Ti3WRh2 (space group P-3m1)
functional: DFT-r2SCAN
cell volume (6 atoms): 89.58 Å³
volume per atom: 14.93 Å³

C₁₃H₁₄Br₂Ti (space group C2/c, No. 15)
functional: r2SCAN+rVV10
cell volume (Z = 4): 1254 Å³
volume per atom: 10.45 Å³

PbCdTeO₆ (space group P3̄1c, No. 163)
functional: r2SCAN+rVV10
cell volume: 227.5 Å³
number of atoms in the cell: 18
volume per atom: 12.64 Å³

CaSnN₂ (space group I4̄2d, No. 122)
functional: PET-OMAD-S (machine-learned potential)
cell volume (Z = 4): 247.1 Å³

ZrSnTe₄ (space group P4̄m2, No. 115)
functional: PET-OMat-S (machine-learned potential)
cell volume: 194.7 Å³
number of formula units Z: 1

87R-SiC (space group R3m)
functional: DFT-HSE06
cell volume (hexagonal axes, 174 atoms): 1789 Å³
volume per atom: 10.28 Å³

Cs3KLi2Ga2F12 (space group P-4m2)
functional: DFT-r2SCAN
cell volume: 303.6 Å³
number of formula units Z: 1

Ti₃VWN₅ (space group R3m, No. 160)
functional: DFT-r2SCAN
cell volume (hexagonal axes): 283.9 Å³
number of atoms in the cell: 30
volume per atom: 9.463 Å³

RbTaB₂O₆ (space group Cmcm, No. 63)
functional: DFT-r2SCAN
cell volume: 582.4 Å³
number of formula units Z: 4

MgGa₂Te₂Se₂ (space group C2, No. 5)
functional: r2SCAN+rVV10
cell volume (14 atoms): 399.1 Å³

RuAl₃ (space group P4/nmm, No. 129)
functional: DFT-r2SCAN
cell volume (Z = 2): 114.0 Å³
volume per atom: 14.25 Å³

Ti₃Rh₄Si (space group Pmma, No. 51)
functional: DFT-r2SCAN
cell volume: 227.0 Å³
number of atoms in the cell: 16

V2O (space group C222)
functional: DFT-r2SCAN
cell volume (Z = 2): 66.19 Å³

KAl₂IrO₆ (space group P312, No. 149)
functional: r2SCAN+rVV10
cell volume (10 atoms): 139.0 Å³

C6H18B3Cl6N3Pb3 (space group R3c)
functional: r2SCAN+D3(BJ)
cell volume (hexagonal axes): 3264 Å³
number of atoms in the cell: 234
volume per atom: 13.95 Å³

Mn₆Ni₁₆Ge₇ (space group Fm3̄m, No. 225)
functional: DFT-r2SCAN
cell volume: 1437 Å³
number of formula units Z: 4